RuMgAgF₆ (P3̄1c) was studied in DFT-r2SCAN, where its highest phonon frequency equals 560 cm-1, its highest longitudinal phonon frequency at gamma equals 560 cm-1, its mean phonon frequency equals 268 cm-1, its Debye temperature of the mean phonon frequency equals 513 K, its widest phonon gap equals 19 cm-1 and its zero point energy equals 49.8 meV/atom.
Within r2SCAN+U, WTiCrO₆ (P4₂nm) is found to have a highest phonon frequency of 822 cm-1, a mean phonon frequency of 397 cm-1, a Debye temperature of the mean phonon frequency of 762 K, a widest phonon gap of 38 cm-1, a zero point energy of 73.8 meV/atom and an isochoric specific heat at 298 K of 0.431 J/(g K).
Bi₂Se₃ (dibismuth triselenide) (P2₁/m) was studied in r2SCAN+rVV10, where its highest phonon frequency equals 182 cm-1, its highest longitudinal phonon frequency at gamma equals 181 cm-1, its mean phonon frequency equals 102 cm-1, its Debye temperature of the mean phonon frequency equals 195 K, its widest phonon gap equals 0 cm-1 and its zero point energy equals 18.9 meV/atom. Measurements on Bi2Se3 (R-3m) find a Debye temperature of 182 K (0 K).
Within DFT-r2SCAN, Ac₂O₂Se (P3̄m1) is found to have a highest phonon frequency of 496 cm-1, a highest longitudinal phonon frequency at gamma of 495 cm-1, a mean phonon frequency of 197 cm-1, a Debye temperature of the mean phonon frequency of 379 K, a widest phonon gap of 13 cm-1 and a zero point energy of 36.7 meV/atom.
Within DFT-r2SCAN, FeN2 (Pnnm) is found to have a highest phonon frequency of 1109 cm-1, a mean phonon frequency of 502 cm-1, a Debye temperature of the mean phonon frequency of 963 K, a widest phonon gap of 311 cm-1, a zero point energy of 93.3 meV/atom and an isochoric specific heat at 298 K of 0.568 J/(g K).
La₂O₃ (lanthanum sesquioxide) (R3̄c) was studied in DFT-r2SCAN, where its highest phonon frequency equals 546 cm-1, its highest longitudinal phonon frequency at gamma equals 546 cm-1, its mean phonon frequency equals 244 cm-1, its Debye temperature of the mean phonon frequency equals 469 K, its widest phonon gap equals 0 cm-1 and its zero point energy equals 45.5 meV/atom. Measurements on La2O3 (P-3m1) find a Debye temperature of 433 K.
RhZnF₆ (P3̄1c) was studied in DFT-r2SCAN, where its highest phonon frequency equals 662 cm-1, its mean phonon frequency equals 284 cm-1, its Debye temperature of the mean phonon frequency equals 546 K, its widest phonon gap equals 31 cm-1, its zero point energy equals 52.9 meV/atom and its isochoric specific heat at 298 K equals 0.590 J/(g K).
Within r2SCAN+rVV10, LiSb₂F₇ (Pnma) is found to have a highest phonon frequency of 644 cm-1, a highest longitudinal phonon frequency at gamma of 644 cm-1, a mean phonon frequency of 262 cm-1, a Debye temperature of the mean phonon frequency of 502 K, a widest phonon gap of 24 cm-1 and a zero point energy of 48.7 meV/atom.
Cr₄ZnAgS₈ (F4̄3m) was studied in DFT-r2SCAN, where its highest phonon frequency equals 389 cm-1, its mean phonon frequency equals 230 cm-1, its Debye temperature of the mean phonon frequency equals 441 K, its widest phonon gap equals 11 cm-1, its zero point energy equals 42.8 meV/atom and its isochoric specific heat at 298 K equals 0.488 J/(g K).
Within r2SCAN+rVV10, BiSbTe₃ (R3m) is found to have a highest phonon frequency of 168 cm-1, a highest longitudinal phonon frequency at gamma of 166 cm-1, a mean phonon frequency of 84 cm-1, a Debye temperature of the mean phonon frequency of 162 K, a widest phonon gap of 0 cm-1 and a zero point energy of 15.7 meV/atom.
Within DFT-r2SCAN, normal spinel dimagnesium titanate is found to have a highest phonon frequency of 833 cm-1, a highest longitudinal phonon frequency at gamma of 833 cm-1, a mean phonon frequency of 410 cm-1, a Debye temperature of the mean phonon frequency of 786 K, a widest phonon gap of 61 cm-1 and a zero point energy of 76.2 meV/atom.
CrMn₃O₈ (P6₃mc) was studied in r2SCAN+U, where its highest phonon frequency equals 715 cm-1, its mean phonon frequency equals 433 cm-1, its Debye temperature of the mean phonon frequency equals 830 K, its widest phonon gap equals 0 cm-1, its zero point energy equals 80.5 meV/atom and its isochoric specific heat at 298 K equals 0.602 J/(g K).
Within DFT-r2SCAN, PtCuAgO₄ (C2/m) (remark: may be too low, without LO-TO splitting) is found to have a highest phonon frequency of 632 cm-1.
Sr3MgPdO6 (R-3c) was studied in DFT-r2SCAN, where its highest phonon frequency equals 650 cm-1, its highest longitudinal phonon frequency at gamma equals 650 cm-1, its mean phonon frequency equals 307 cm-1, its Debye temperature of the mean phonon frequency equals 589 K, its widest phonon gap equals 57 cm-1 and its zero point energy equals 57.1 meV/atom.
Bi₂Sr₃Te₂S₄ (R3̄m) was studied in r2SCAN+rVV10, where its highest phonon frequency equals 287 cm-1, its highest longitudinal phonon frequency at gamma equals 287 cm-1, its mean phonon frequency equals 134 cm-1, its Debye temperature of the mean phonon frequency equals 257 K, its widest phonon gap equals 0 cm-1 and its zero point energy equals 24.9 meV/atom.
HfMn₂Te₄ (C2/m) was studied in r2SCAN+rVV10 (remark: may be too low, without LO-TO splitting), where its highest phonon frequency equals 196 cm-1.
Within r2SCAN+rVV10, ScSr₃P₃ (Pnma) is found to have a highest phonon frequency of 365 cm-1, a highest longitudinal phonon frequency at gamma of 365 cm-1, a mean phonon frequency of 175 cm-1, a Debye temperature of the mean phonon frequency of 336 K, a widest phonon gap of 15 cm-1 and a zero point energy of 32.6 meV/atom.
Zr₅Te₄ (I4/m) was studied in DFT-r2SCAN, where its highest phonon frequency equals 213 cm-1, its mean phonon frequency equals 141 cm-1, its Debye temperature of the mean phonon frequency equals 270 K, its widest phonon gap equals 0 cm-1, its zero point energy equals 26.2 meV/atom and its isochoric specific heat at 298 K equals 0.223 J/(g K).
Ca₃Li₄Si₂N₆ (C2/m) was studied in DFT-r2SCAN, where its highest phonon frequency equals 971 cm-1, its highest longitudinal phonon frequency at gamma equals 971 cm-1, its mean phonon frequency equals 433 cm-1, its Debye temperature of the mean phonon frequency equals 830 K, its widest phonon gap equals 43 cm-1 and its zero point energy equals 80.5 meV/atom.
Within DFT-r2SCAN, SnLa₂CaO₆ (R3̄) is found to have a highest phonon frequency of 659 cm-1, a mean phonon frequency of 298 cm-1, a Debye temperature of the mean phonon frequency of 571 K, a widest phonon gap of 9 cm-1, a zero point energy of 55.3 meV/atom and an isochoric specific heat at 298 K of 0.383 J/(g K).
CaNiPd3O8 (R-3m) was studied in r2SCAN+U, where its highest phonon frequency equals 623 cm-1, its highest longitudinal phonon frequency at gamma equals 622 cm-1, its mean phonon frequency equals 387 cm-1, its Debye temperature of the mean phonon frequency equals 743 K, its widest phonon gap equals 0 cm-1 and its zero point energy equals 72.1 meV/atom.
Within DFT-r2SCAN, MoO₃ (molybdic anhydride) (Pna2₁) is found to have a highest phonon frequency of 1029 cm-1, a mean phonon frequency of 407 cm-1, a Debye temperature of the mean phonon frequency of 781 K, a widest phonon gap of 26 cm-1, a zero point energy of 75.7 meV/atom and an isochoric specific heat at 298 K of 0.501 J/(g K). Measurements on MoO3 (Pnma) find a Debye temperature of 340 K (calorimetric, specific heat).
InCoSr₃O₆ (R3̄c) was studied in r2SCAN+U, where its highest phonon frequency equals 596 cm-1, its highest longitudinal phonon frequency at gamma equals 596 cm-1, its mean phonon frequency equals 306 cm-1, its Debye temperature of the mean phonon frequency equals 588 K, its widest phonon gap equals 10 cm-1 and its zero point energy equals 57.0 meV/atom.
Sn2Sb2Se5 (P-3m1) was studied in r2SCAN+rVV10 (remark: may be too low, without LO-TO splitting), where its highest phonon frequency equals 193 cm-1.
RbMnP (P4/nmm) was studied in r2SCAN+rVV10, where its highest phonon frequency equals 320 cm-1, its highest longitudinal phonon frequency at gamma equals 320 cm-1, its mean phonon frequency equals 165 cm-1, its Debye temperature of the mean phonon frequency equals 316 K, its widest phonon gap equals 60 cm-1 and its zero point energy equals 30.6 meV/atom.
Within r2SCAN+rVV10, SnAg₂SrSe₄ (I222) (remark: may be too low, without LO-TO splitting) is found to have a highest phonon frequency of 245 cm-1.
Rb3PtH5 (P4/mbm) was studied in DFT-r2SCAN, where its highest phonon frequency equals 2100 cm-1, its mean phonon frequency equals 564 cm-1, its Debye temperature of the mean phonon frequency equals 1082 K, its widest phonon gap equals 865 cm-1, its zero point energy equals 104.9 meV/atom and its isochoric specific heat at 298 K equals 0.318 J/(g K).
Within DFT-r2SCAN, La₄Sr₃O₉ (R3) is found to have a highest phonon frequency of 599 cm-1, a highest longitudinal phonon frequency at gamma of 599 cm-1, a mean phonon frequency of 229 cm-1, a Debye temperature of the mean phonon frequency of 439 K, a widest phonon gap of 13 cm-1 and a zero point energy of 42.5 meV/atom.
Within DFT-r2SCAN, Ni₂₀Zr₃B₆ (Fm3̄m) is found to have a highest phonon frequency of 533 cm-1, a mean phonon frequency of 263 cm-1, a Debye temperature of the mean phonon frequency of 505 K, a widest phonon gap of 127 cm-1, a zero point energy of 48.9 meV/atom and an isochoric specific heat at 298 K of 0.411 J/(g K).
ScInP₂O₈ (I4̄m2) was studied in DFT-r2SCAN, where its highest phonon frequency equals 1193 cm-1, its highest longitudinal phonon frequency at gamma equals 1193 cm-1, its mean phonon frequency equals 491 cm-1, its Debye temperature of the mean phonon frequency equals 941 K, its widest phonon gap equals 290 cm-1 and its zero point energy equals 91.2 meV/atom.
MgB₄O₇ (magnesium tetraborate) (Cmcm) was studied in DFT-r2SCAN, where its highest phonon frequency equals 1359 cm-1, its highest longitudinal phonon frequency at gamma equals 1359 cm-1, its mean phonon frequency equals 670 cm-1, its Debye temperature of the mean phonon frequency equals 1285 K, its widest phonon gap equals 0 cm-1 and its zero point energy equals 124.6 meV/atom.
InSiP₃ (Pnma) was studied in DFT-r2SCAN (remark: may be too low, without LO-TO splitting), where its highest phonon frequency equals 504 cm-1.